triclinic Mo4O48P8TiZr7 (P1) by DD-r²SCANH with spin-orbit coupling => calculated E_g 6.23 eV
tetragonal CoPd9V2 (P4/mmm) by DFT (r2SCAN) => total magnetic moment per atom 0.44 Bohr magnetons per atom
rhombohedral Bi3InO6 (R-3), In interstitial (In_i) by r²SCAN with HSE06 band edges (remark: further charges may be stable) => (3+/+) transition level above the valence band 1.98 eV, (3+/+) transition level below the conduction band 1.41 eV
δ′-NbN (P63/mmc), electrons by r²SCAN + SOC (remark: The undoped crystal's own electrons and holes change the coefficient by 10 μV/K or more up to 10²¹ per cm³ at 300 K, up to 10²¹ at 600 K and up to 10²¹ at 900 K, and the second set's often at heavier doping and lower temperature too. Those values, of which some even have their sign reversed, hang on the overlap, and on giving electrons and holes the same relaxation time. r2SCAN can close a real gap. HSE06 gives these bands no gap) => thermopower at 900 K for a doping level of 1e+18 cm⁻³ 17 uV/K, thermopower at 900 K for a doping level of 1e+19 cm⁻³ 17 uV/K, thermopower at 900 K for a doping level of 1e+20 cm⁻³ 17 uV/K, thermopower at 900 K for a doping level of 1e+21 cm⁻³ 14 uV/K